Simulation summary

r2SCAN predicts that tetragonal CsLiTe (space group P4/nmm) has a unit cell volume (6 atoms) of 213.0 Å³ and a volume per atom of 35.51 Å³.
HSE06 predicts that pyrochlore yttrium dititanate has a volume of the conventional unit cell of 1019 Å³ and a number of formula units Z of 8.
r2SCAN predicts that rhombohedral Zr4CuC2N (space group R-3m) has a unit cell volume (hexagonal axes) of 340.8 Å³, a number of formula units Z of 3 and a volume per atom of 14.20 Å³.
PET-MAD-S 1.6 (machine-learned potential) gives rhombohedral ZrAg (space group R-3m) a unit cell volume (hexagonal axes) of 122.5 Å³ and a number of formula units Z of 3.
r2SCAN predicts that orthorhombic K2ZrH6 (space group Ama2) has a volume of the unit cell of 474.1 Å³ and a number of atoms in the cell of 36.
PBEsol gives tetragonal Sr4MgZr3O10 (space group I-4m2) a unit cell volume of 607.0 Å³, a number of atoms in the cell of 36 and a volume per atom of 16.86 Å³.
r2SCAN predicts that orthorhombic InAl3P3As (space group Pmm2) has a volume of the unit cell of 178.2 Å³ and a number of formula units Z of 1.
r2SCAN gives rhombohedral La3Pt8Zn (space group R3m) a cell volume V (hexagonal axes, 36 atoms) of 698.0 Å³.
rev-vdW-DF2 predicts that tetragonal Tl2PtBr4 (space group P4/mmm) has a unit-cell volume (Z = 1) of 237.5 Å³.
r2SCAN predicts that rhombohedral Pb6CdSTe6 (space group R3m) has a volume of the conventional unit cell (hexagonal axes) of 1368 Å³ and a number of atoms in the cell of 42.
r2SCAN predicts that monoclinic Ba2Au (space group C2/m) has a volume of the unit cell of 252.1 Å³ and a number of formula units Z of 2.
r²SCAN+D3 predicts that trigonal Mg2O(OH)2 (space group P-3m1) has a unit cell volume (7 atoms) of 58.17 Å³.
r2SCAN gives monoclinic SrNi4Si (space group C2/m) a conventional cell volume of 369.4 Å³ and a number of formula units Z of 4.
r2SCAN gives cubic Cr2CoGe (space group F-43m) a unit cell volume of 201.4 Å³ and a number of atoms in the cell of 16.
SevenNet-0 (machine-learned potential) predicts that hexagonal LuTaAs2 (space group P63/mmc) has a unit-cell volume of 160.9 Å³ and a number of formula units Z of 2.
PBE predicts that cubic NbNi4Ga3 (space group Im-3m) has a volume of the conventional unit cell of 209.8 Å³ and a number of formula units Z of 2.